DFT results

[PBEsol+U] CrW2Se2S4 (R3m) (remark: signs depend on the cell's orientation): piezoelectric charge coefficient d31 = 0.0 pC/N, piezoelectric charge coefficient d32 = 0.0 pC/N, piezoelectric charge coefficient d33 = 0.7 pC/N, piezoelectric charge coefficient d35 = -0.3 pC/N
[r²SCAN] Hf7ZrO16 (P1) (remark: signs depend on the cell's orientation): piezoelectric charge coefficient d31 = 0.0 pC/N, piezoelectric charge coefficient d32 = 0.1 pC/N, piezoelectric charge coefficient d33 = 0.0 pC/N, piezoelectric charge coefficient d34 = 2.2 pC/N, piezoelectric charge coefficient d35 = -2.2 pC/N, piezoelectric charge coefficient d36 = -0.1 pC/N
[r2SCAN+rVV10 and r2SCAN] Ag2HgGeTe3S (Cm) (remark: signs depend on the cell's orientation): piezoelectric charge coefficient d11 = -49.8 pC/N, piezoelectric charge coefficient d12 = 11.8 pC/N, piezoelectric charge coefficient d13 = 28.5 pC/N, piezoelectric charge coefficient d15 = 1.1 pC/N, piezoelectric charge coefficient d24 = -6.8 pC/N, piezoelectric charge coefficient d26 = -7.7 pC/N
[r2SCAN+rVV10 and r2SCAN] BaTeS3 (Pna2_1) (remark: signs depend on the cell's orientation): piezoelectric charge coefficient d15 = -15.2 pC/N, piezoelectric charge coefficient d24 = -14.5 pC/N, piezoelectric charge coefficient d31 = 0.4 pC/N, piezoelectric charge coefficient d32 = -0.7 pC/N, piezoelectric charge coefficient d33 = -3.7 pC/N
[r²SCAN] α-Ge3N4 (remark: signs depend on the cell's orientation): piezoelectric charge coefficient d11 = -0.3 pC/N, piezoelectric charge coefficient d15 = -0.5 pC/N, piezoelectric charge coefficient d31 = -0.1 pC/N, piezoelectric charge coefficient d33 = 0.5 pC/N
[r²SCAN] Ca3P4 (Fdd2) (remark: signs depend on the cell's orientation): piezoelectric charge coefficient d15 = -3.2 pC/N, piezoelectric charge coefficient d24 = 3.3 pC/N, piezoelectric charge coefficient d31 = -0.6 pC/N, piezoelectric charge coefficient d32 = 0.5 pC/N, piezoelectric charge coefficient d33 = -2.6 pC/N
[r²SCAN] AgZnVO4 (I-4) (remark: signs depend on the cell's orientation): piezoelectric charge coefficient d14 = -8.4 pC/N, piezoelectric charge coefficient d15 = 1.4 pC/N, piezoelectric charge coefficient d31 = 2.9 pC/N, piezoelectric charge coefficient d36 = -24.2 pC/N
[r2SCAN+rVV10 and r2SCAN] Zn3In2Te6 (R3) (remark: signs depend on the cell's orientation): piezoelectric charge coefficient d11 = 2.8 pC/N, piezoelectric charge coefficient d14 = 1.0 pC/N, piezoelectric charge coefficient d15 = -5.6 pC/N, piezoelectric charge coefficient d22 = 0.1 pC/N, piezoelectric charge coefficient d31 = -0.6 pC/N, piezoelectric charge coefficient d33 = 0.5 pC/N
[r²SCAN] Li2VO2(PO4) (Pna21) (remark: signs depend on the cell's orientation): piezoelectric charge coefficient d15 = 1.5 pC/N, piezoelectric charge coefficient d24 = 10.6 pC/N, piezoelectric charge coefficient d31 = 1.1 pC/N, piezoelectric charge coefficient d32 = 2.0 pC/N, piezoelectric charge coefficient d33 = -0.5 pC/N
[r²SCAN] oxide argyrodite Li6O(PO4)Br (remark: signs depend on the cell's orientation): piezoelectric charge coefficient d14 = 14.1 pC/N
[r2SCAN+U and HSE06] ZnCoAl4O8 (F-43m) (remark: signs depend on the cell's orientation): piezoelectric charge coefficient d14 = -0.2 pC/N
[r²SCAN] CdAl4As4S (R3m) (remark: signs depend on the cell's orientation): piezoelectric charge coefficient d15 = 1.0 pC/N, piezoelectric charge coefficient d22 = 0.0 pC/N, piezoelectric charge coefficient d31 = 0.0 pC/N, piezoelectric charge coefficient d33 = -0.8 pC/N
[r²SCAN] KNaSnF6 (Pna2_1) (remark: signs depend on the cell's orientation): piezoelectric charge coefficient d15 = 6.4 pC/N, piezoelectric charge coefficient d24 = -0.3 pC/N, piezoelectric charge coefficient d31 = 6.5 pC/N, piezoelectric charge coefficient d32 = -3.7 pC/N, piezoelectric charge coefficient d33 = 1.2 pC/N
[r2SCAN+U and HSE06] Fe-langasite Sr3Fe3SbSi2O14 (remark: signs depend on the cell's orientation): piezoelectric charge coefficient d11 = -10.6 pC/N, piezoelectric charge coefficient d14 = -4.5 pC/N
[PBEsol+U] TiTaO4 (I4_1md) (remark: signs depend on the cell's orientation): piezoelectric charge coefficient d15 = -3.3 pC/N, piezoelectric charge coefficient d31 = 0.3 pC/N, piezoelectric charge coefficient d33 = -1.2 pC/N
[r²SCAN] LaY3Sc4O12 (Pm) (remark: signs depend on the cell's orientation): piezoelectric charge coefficient d11 = -1.2 pC/N, piezoelectric charge coefficient d12 = 0.0 pC/N, piezoelectric charge coefficient d13 = 0.7 pC/N, piezoelectric charge coefficient d15 = 2.4 pC/N, piezoelectric charge coefficient d24 = 2.4 pC/N, piezoelectric charge coefficient d26 = -3.5 pC/N